HSE06 gives ZrTiSi4 in C2/m a theoretical bandgap of 0.00 eV.
r2SCAN predicts that V3Zn2N in P4132 has a V/N of 11.6 A^3/atom.
r2SCAN with HSE06 band edges gives W vacancy in Sn5W8O22 in P63/m (site 12i at 0.06 0.22 0.56) (remark: further charges may be stable) a (2-/-) defect level above the top of the valence band of 1.41 eV, a (2-/-) defect level below the bottom of the conduction band of 0.95 eV, a (3-/2-) defect level above the top of the valence band of 1.73 eV, a (3-/2-) defect level below the bottom of the conduction band of 0.63 eV, a (4-/3-) defect level above the top of the valence band of 1.92 eV and a (4-/3-) defect level below the bottom of the conduction band of 0.44 eV.
rVV10 predicts that a 2D slab of MoTe2 (molybdenum ditelluride) in P-6m2 (1 layer) has an energy of cleavage of 0.43 J m⁻².
BEEF-vdW gives 2H-SnS2 in P-3m1 (+1.6% biaxial strain in the (10-10) plane) a V/N of 26.2 A^3/atom.
LDA gives ScHf5N5 in C2/m a formation enthalpy of -2.01 eV per atom.
r2SCAN gives Cu3Sn in P63/mmc a total e–ph coupling constant of 0.31, a relative contribution of the three lowest phonon branches to λ of 36 %, a superconducting Tc of 0.00 K, an anisotropic superconducting transition temperature of 0.00 K, an electronic specific heat coefficient γ including electron-phonon enhancement of 3.1 mJ/(K² mol of formula units) and a N(EF) for both spins of 0.25 per eV per atom. When Cu3Sn (phase not stated) is measured, the superconducting temperature is 1.31 K.
r2SCAN+U gives VSiO3 in C2/c a shear modulus of 79.3 GPa, a Young's modulus of elasticity of 202 GPa, a Poisson ratio (ν) of 0.27, a ρ_calc of 4.01 g/cm³, a bulk modulus −V(∂P/∂V) of 145 GPa and a Ranganathan–Ostoja-Starzewski anisotropy index of 0.30.
r2SCAN gives Mo4Cr3 in I4/mmm (remark: metallic, and in good metals electrons carry most of the heat) a Pugh's ratio B/G of 1.58, a longitudinal sound velocity vL of 6.12 km/s, a vt of 3.59 km/s, an average elastic wave velocity vm of 3.98 km/s, a Debye temperature θD of 487 K and a minimum lattice thermal conductivity κ_min of 1.2 W/m·K.
CCSD(T) embedded in RPA+ gives H_i migration in tetragonal zirconia (charge state +1) (remark: this method missed its lab check) an E_mig for diffusion in three dimensions of 0.36 eV.
PBEsol predicts that Lu2Nb2S3O5 in P1 has a formation enthalpy of -2.39 eV per atom.
r2SCAN+rVV10 shifted to the HSE06 gap gives Mg(NO3)2 (magnesium nitrate) in P-3m1 an ordinary-ray index of refraction at a wavelength of 589 nm of 1.74 and a refractive index at 589 nm for light polarized along c of 1.37.
MACE-MPA-0 (machine-learned potential) gives MgScPdCu in F-43m a compression modulus of 77 GPa.
r2SCAN+rVV10 predicts that C14H9CuNO5 in P21 has an in-plane electron effective mass of 24 m_0, a density of states effective mass for electrons of 7.3 m_0, a conduction-band effective DOS at room temperature of 5e+20 cm⁻³, a spacing of the two lowest conduction bands in the spin channel of the CBM of 0.00 eV, an energy offset to the CBM of the other spin channel of 0.46 eV and a valence-band density-of-states effective mass of 14 m_0.
r2SCAN predicts that CePtSn in P-62m has a DOS at EF with SOC of 0.39 per eV per atom.
r2SCAN+rVV10 gives SrMgCdCl6 in P-31c a basal-plane hole effective mass of 5.8 m_0 and a hole effective mass along the c axis of 12 m_0.